Simulation summary

When tetragonal BiLaOS2 is calculated with r2SCAN+rVV10 (remark: has imaginary modes; without LO-TO splitting), the highest phonon wavenumber at q = 0 (without LO–TO splitting) is 505 cm^-1.